First-principles data

Crystal; Functional; Remark; Theoretical E_gap (incl. tail states) [eV]
amorphous Si0.9Sc0.1O1.04N0.61; HSE06; a learned potential made the glass; 4.226
amorphous (SiO2)0.515(Ta2O5)0.17(MgO)0.316; HSE06; a learned potential made the glass; 4.868
amorphous (SiO2)0.744(Al2O3)0.163(SrO)0.093; HSE06; a learned potential made the glass; 5.648